Calculated properties

## TaBSe (space group R-3m, no. 166), (0001)-oriented surface
r²SCAN+rVV10 results
surface energy: 0.2 J/m²

## ScMn4Pd15 (space group P4/mmm, no. 123)
r2SCAN results
states at the Fermi level per eV per atom of its element (Sc 3d): 0.33
states at the Fermi level per eV per atom of its element (Mn 3d): 0.18
states at the Fermi level per eV per atom of its element (Pd 4d): 0.75

## NaV2O4 (space group C2/c)
r²SCAN+U results
field gradient Vzz (Na): -1.22 ×10²¹ V/m²
field gradient's asymmetry (Na): 0.41
quadrupole coupling size (Na): 3.06 MHz
highest NQR line (Na): 1.57 MHz
field gradient Vzz (V): 4.32 ×10²¹ V/m²
field gradient's asymmetry (V): 0.83

## amorphous Ta73Ti19Zr8 oxide
r²SCAN+rVV10 results
remark: a learned potential made the glass
Cahill-Pohl minimum thermal conductivity at 300 K: 0.81 W/(m K)
Cahill-Pohl minimum thermal conductivity at high temperature: 0.87 W/(m K)
longitudinal speed of sound: 4.28 km/s
transverse speed of sound: 2.29 km/s

## K3La2AsS2 (space group R-3m, no. 166)
r²SCAN+rVV10 results
volume: 39 Å³ per atom

## NiMn2SnO6 (space group P1, no. 1)
r²SCAN+U results
shear modulus: 74.0 GPa
Young's modulus: 195 GPa
Poisson ratio: 0.32
density: 5.93 g/cm³
hydrostatic bulk modulus: 178 GPa
universal anisotropy index: 0.25

## MnAgAl2 (space group P4/mmm, no. 123)
r2SCAN results
nearest neighbours (Mn–Al): 2.64 Å
nearest neighbours (Ag–Ag): 2.83 Å

## CaSnTe2 (space group P4/mmm, no. 123)
r²SCAN+rVV10 results
electron mass (in the ab plane): 0.15 m_e
electron mass (along c): 0.19 m_e

## Tl3BiI4Br2 (space group C2)
r²SCAN+rVV10 results
volume: 42 Å³ per atom

## ordered CoGa0.5Al0.5 (space group Fm-3m, no. 225), (100)-oriented surface, a half-occupied layer of GaAl termination above 2 Co
r2SCAN results
surface energy: 2.6 J/m²

## MgHf2Zn2 (space group P4/mbm, no. 127)
r2SCAN results
width of hyperbolic range: 0.00 eV
mean interband ε2 from 800 to 2500 nm: 34

## Cs2NaAu3F12 (space group R-3)
r2SCAN results
mean Bader basin volume (Cs): 36.3 Å³
mean Bader basin volume (Na): 8.1 Å³
mean Bader basin volume (Au): 17.7 Å³
mean Bader basin volume (F): 15.6 Å³

## BaZnAs2 (space group I4/mmm, no. 139)
HSE06 results
computed band gap: 0.0 eV

## W3TaSe8 (space group P-6m2, no. 187)
rev-vdW-DF2 results
density of states within about 0.4 eV of the Fermi level: 0.227 states/eV per atom

## BaPt2Si (space group Pnma, no. 62)
r2SCAN results
unscreened plasma energy of free electrons: 2.32 eV
least unscreened plasma energy over polarisations: 1.79 eV
lowest plasmon: 11.97 eV
plasmonic quality −ε1/ε2 at 633 nm: 0.04
sunlight absorbed by an opaque piece: 48 %
daylight through a 10 nm film: 32 %

## BaLaAuTe2Se (space group Cmcm, no. 63)
r²SCAN+rVV10 results
mean electron effective mass: 0.63 electron masses

## BaCuCrTe3 (space group P2_1/m, no. 11)
HSE06 results
computed band gap: 0.6 eV

## BaEu2PtO5 (space group P-4b2, no. 117)
r2SCAN results
colour CIELAB (L*): 45
colour CIELAB (a*): -1
colour CIELAB (b*): 0.00
colour CIELAB (C*): 1

## beta-Al2TiO5 (space group Cmcm, no. 63)
HSE06 results
computed band gap: 4.8 eV

## Pb2CdSnCl8 (space group P2/m, no. 10), 119Sn Mössbauer spectrum
r²SCAN+rVV10 results
isomer shift against CaSnO3 or SnO2 (Sn): 4.37 mm/s
quadrupole splitting (Sn): -0.32 mm/s
field gradient Vzz (Sn): 3.87 ×10²¹ V/m²
field gradient's asymmetry (Sn): 0.28

## ordered NaCl0.5Br0.5 (space group P4/mmm, no. 123)
HSE06 results
volume: 25 Å³ per atom

## Pa2H2SeS (space group P-3m1, no. 164)
r2SCAN results
volume: 16 Å³ per atom

## Cs2Ru(NO)(C2O4)Cl3 (space group P-1, no. 2)
r2SCAN results
mean electron effective mass: 11.00 electron masses

## film of γ′-Cu3Al(100) on orthorhombic PbCl2(001)
r²SCAN+rVV10 results
shortest distance across: 2.49 Å
interface dipole: 0.82 eV